When Al₃NiCuRu (P3m1) is calculated with DFT-LDA, the volume of the unit cell (6 atoms) is 73.88 Å³ and the volume per atom is 12.31 Å³.

We ran HSE on CdHg2ZnTe4 (Pmm2) and found that its unit cell volume is 269.1 Å³ and its number of atoms in the cell is 8.

When Co₂PaSi₂ (I4/mmm) is calculated with r²SCAN, the cell volume V (30 atoms) is 435.0 Å³.

We ran PBEsol+D3(BJ) on AgCsSeF₆ (P312) and found that its conventional cell volume (9 atoms) is 181.7 Å³ and its volume per atom is 20.19 Å³.

We ran PBE+D3(BJ) on As₂PI (P3m1) and found that its unit cell volume (12 atoms) is 272.6 Å³ and its volume per atom is 22.71 Å³.

We ran r²SCANh on CuPbAsO₄ (P-1) and found that its volume of the unit cell (Z = 2) is 215.9 Å³ and its volume per atom is 15.42 Å³.

We ran r²SCAN on CaLiBi (P63/mmc) and found that its volume of the unit cell (6 atoms) is 156.8 Å³ and its volume per atom is 26.13 Å³.

We ran r²SCAN+D4 on Al₃InAs₄ (Amm2) and found that its unit cell volume is 382.7 Å³ and its number of formula units Z is 2.

We ran GGA-PBEsol on TiNb2 (Cmcm) and found that its unit-cell volume is 205.2 Å³, its number of formula units Z is 4 and its volume per atom is 17.10 Å³.

We ran MACE-MPA-0 (machine-learned potential) on CsCl-type ScMg and found that its conventional cell volume (Z = 1) is 46.42 Å³ and its volume per atom is 23.21 Å³.

We ran PBE+D3 on cotunnite-type CaH₂ (Pnma) and found that its unit cell volume is 136.2 Å³ and its number of atoms in the cell is 12.

When ZrSr₅BaO₈ (Immm) is calculated with GGA-PBEsol, the conventional cell volume is 530.2 Å³, the number of atoms in the cell is 30 and the volume per atom is 17.67 Å³.

We ran r²SCAN+rVV10 on As4Te3S3 (P21) and found that its cell volume V is 543.6 Å³ and its number of atoms in the cell is 20.

When ordered RuGe₀.₅Si₀.₅ (P2₁) is calculated with PET-OMAD-S+D3(BJ) (machine-learned potential), the unit cell volume (8 atoms) is 104.2 Å³.

When In₄AgNi (I422) is calculated with r²SCAN, the unit cell volume (Z = 2) is 243.7 Å³ and the volume per atom is 20.30 Å³.

We ran r²SCAN on GaCa₃N₃ (P2₁/c) and found that its volume of the conventional unit cell is 415.2 Å³, its number of formula units Z is 4 and its volume per atom is 14.83 Å³.